DFT results

Formula  Space group  Case  Functional  Result
AmI2  #14  calculated at 300 K  r2SCAN+rVV10  a-axis phonon thermal conductivity κ_ph 0.50 W/(m·K); phonon thermal conductivity along b 0.79 W/(m·K); c-axis lattice thermal conductivity 0.62 W/(m·K)
monoclinic Y2WO6  -  calculated at 600 K  r2SCAN  a-axis phonon thermal conductivity κ_ph 2.6 W/(m·K); phonon thermal conductivity along b 3.1 W/(m·K); c-axis lattice thermal conductivity 2.5 W/(m·K)
Ba2ScAlS5  Cmc21  at 600 K  r2SCAN+rVV10  a-axis phonon thermal conductivity κ_ph 2.3 W/(m·K); phonon thermal conductivity along b 0.80 W/(m·K); c-axis lattice thermal conductivity 1.0 W/(m·K)
Cu2InAlS4  #121  calculated at 300 K  r2SCAN  a-axis phonon thermal conductivity κ_ph 7.1 W/(m·K); phonon thermal conductivity along b 7.1 W/(m·K); c-axis lattice thermal conductivity 6.0 W/(m·K)
ZnNi2IrO6  #146  calculated at 300 K  r2SCAN+U  lattice thermal conductivity κ_L 7.3 W/(m·K); lattice thermal conductivity without isotope scattering 7.4 W/(m·K); κ_L at 100 nm grain size 4.4 W/(m·K); lattice thermal diffusivity α_L 2.4 mm²/s; isochoric volumetric heat capacity 3.12 MJ/(m³ K); anharmonic phonon linewidth as a percentage of phonon frequency (weighted by heat capacity) 1.8
Bi2NiAlO6  #146  calculated at 300 K  r2SCAN+U  lattice thermal conductivity κ_L 4.2 W/(m·K); lattice thermal conductivity without isotope scattering 4.2 W/(m·K); κ_L at 100 nm grain size 2.7 W/(m·K); lattice thermal diffusivity α_L 1.5 mm²/s; isochoric volumetric heat capacity 2.84 MJ/(m³ K); anharmonic phonon linewidth as a percentage of phonon frequency (weighted by heat capacity) 3.0
Rb2PrCl5  #62  calculated at 300 K  r2SCAN+rVV10  lattice thermal conductivity κ_L 0.71 W/(m·K); lattice thermal conductivity without isotope scattering 0.72 W/(m·K); κ_L at 100 nm grain size 0.62 W/(m·K); lattice thermal diffusivity α_L 0.52 mm²/s; isochoric volumetric heat capacity 1.36 MJ/(m³ K); anharmonic phonon linewidth as a percentage of phonon frequency (weighted by heat capacity) 4.4
Rb3Ta(O2)4  #121  calculated at 300 K  r2SCAN  a-axis phonon thermal conductivity κ_ph 0.80 W/(m·K); phonon thermal conductivity along b 0.80 W/(m·K); c-axis lattice thermal conductivity 0.70 W/(m·K)
Zn4MnSe5  R3m  at 300 K  r2SCAN  lattice thermal conductivity κ_L 12 W/(m·K); lattice thermal conductivity without isotope scattering 12 W/(m·K); κ_L at 100 nm grain size 5.7 W/(m·K); lattice thermal diffusivity α_L 6.8 mm²/s; isochoric volumetric heat capacity 1.70 MJ/(m³ K); anharmonic phonon linewidth as a percentage of phonon frequency (weighted by heat capacity) 1.1
AsTe  #2  calculated at 300 K  r2SCAN+rVV10  lattice thermal conductivity κ_L 0.87 W/(m·K); lattice thermal conductivity without isotope scattering 0.88 W/(m·K); κ_L at 100 nm grain size 0.71 W/(m·K); lattice thermal diffusivity α_L 0.68 mm²/s; isochoric volumetric heat capacity 1.28 MJ/(m³ K); anharmonic phonon linewidth as a percentage of phonon frequency (weighted by heat capacity) 3.4
ZrTiO4  #13  calculated at 600 K  r2SCAN  lattice thermal conductivity κ_L 3.7 W/(m·K); lattice thermal conductivity without isotope scattering 3.7 W/(m·K); κ_L at 100 nm grain size 3.3 W/(m·K); lattice thermal diffusivity α_L 1.0 mm²/s; isochoric volumetric heat capacity 3.58 MJ/(m³ K); anharmonic phonon linewidth as a percentage of phonon frequency (weighted by heat capacity) 5.2
SrZr(PO4)2  #2  calculated at 600 K  r2SCAN  a-axis phonon thermal conductivity κ_ph 1.5 W/(m·K); phonon thermal conductivity along b 1.1 W/(m·K); c-axis lattice thermal conductivity 1.1 W/(m·K)
YAgTeSe  #4  calculated at 300 K  r2SCAN+rVV10  lattice thermal conductivity κ_L 1.0 W/(m·K); lattice thermal conductivity without isotope scattering 1.0 W/(m·K); κ_L at 100 nm grain size 0.78 W/(m·K); lattice thermal diffusivity α_L 0.68 mm²/s; isochoric volumetric heat capacity 1.51 MJ/(m³ K); anharmonic phonon linewidth as a percentage of phonon frequency (weighted by heat capacity) 5.0
Ho3GaO6  #36  calculated at 600 K  r2SCAN  a-axis phonon thermal conductivity κ_ph 2.9 W/(m·K); phonon thermal conductivity along b 2.5 W/(m·K); c-axis lattice thermal conductivity 3.7 W/(m·K)
HoBi2O4Cl  #123  calculated at 600 K  r2SCAN  a-axis phonon thermal conductivity κ_ph 4.5 W/(m·K); phonon thermal conductivity along b 4.5 W/(m·K); c-axis lattice thermal conductivity 0.68 W/(m·K)
Zn2Ge3O8  #212  calculated at 600 K  r2SCAN  lattice thermal conductivity κ_L 5.2 W/(m·K); lattice thermal conductivity without isotope scattering 5.2 W/(m·K); κ_L at 100 nm grain size 3.1 W/(m·K); lattice thermal diffusivity α_L 1.5 mm²/s; isochoric volumetric heat capacity 3.53 MJ/(m³ K); anharmonic phonon linewidth as a percentage of phonon frequency (weighted by heat capacity) 3.3